First-principles data

crystal, symmetry, lab value, theory, theoretical band gap [eV]
InSb3S3Te3, Pm, -, r²SCAN, 0.26
Na2HfSeO6, R-3, -, HSE, 4.02
B3 Cs1 Ge1 O7, "Pna2_1, No. 33", band gap = 5.76 eV, optB86b-vdW, 4.72
Cl1 Li1 O3 S1, "C2/m, No. 12", -, HSE, 6.44